[PBEsol+DMFT] HfRh2Zn (Fm-3m): electronic heat capacity coefficient = 2.080 mJ/(mol K²)
[PBEsol+DMFT] rhombohedral Ag3CuBr8 (R-3m), at a pressure of 1 GPa: electronic heat capacity coefficient = 12.80 mJ/(mol K²)